We ran r2SCAN meta-GGA on the bismuth–strontium anti-site defect pair in Sr2Bi2O5 (space group Pnma, #62) (charge: 0) and found that its energy to exchange two nearby atoms is 1.58 eV.
We ran r2SCAN meta-GGA on Mn and Nb on each other's sites in NbMnGe (space group P-62m) (charge: 0) and found that its energy to exchange two nearby atoms is 1.13 eV.
We ran r2SCAN meta-GGA on the gold–tantalum anti-site defect pair in Ta14AuS2 (space group R-3, #148) (charge: 0) and found that its energy to exchange two nearby atoms is 0.23 eV.
We ran r2SCAN meta-GGA on the oxygen–selenium anti-site defect pair in Ge(SeO3)2 (space group P21/c, #14) (charge: 0) (remark: ends as another defect, in which an exchanged atom lies far from the site that it was given) and found that its energy to exchange two nearby atoms is 4.53 eV.
We ran r2SCAN meta-GGA on the molybdenum–palladium anti-site defect pair in filled beta-Mn-type Mo3Pd2N (charge: 0) and found that its energy to exchange two nearby atoms is 2.09 eV.
We ran r2SCAN meta-GGA on the aluminum–gallium anti-site defect pair in CuAu-ordered GaAlAs2 (space group P-4m2, #115) (charge: 0) and found that its energy to exchange two nearby atoms is -0.01 eV.
When the copper–vanadium anti-site defect pair in CuVO4 (space group Imma, #74) (charge: 0) is calculated with r²SCAN+rVV10, the energy to exchange two nearby atoms is 0.64 eV.
When Ba and Sr on each other's sites in Ba2Sr13 (space group P-1) (charge: 0) is calculated with r2SCAN meta-GGA, the energy to exchange two nearby atoms is -0.04 eV.
When the nickel–vanadium anti-site defect pair in kagome-staircase Ni3V2O8 (charge: 0) is calculated with r²SCAN+U, the energy to exchange two nearby atoms is 3.30 eV.
When the aluminum–gallium anti-site defect pair in GaAlSb2 (space group P-4m2, #115) (charge: 0) is calculated with r²SCAN+rVV10, the energy to exchange two nearby atoms is -0.01 eV.
We ran r2SCAN meta-GGA on the arsenic–tellurium anti-site defect pair in TiAsTe (space group Immm, #71) (charge: 0) and found that its energy to exchange two nearby atoms is 0.97 eV.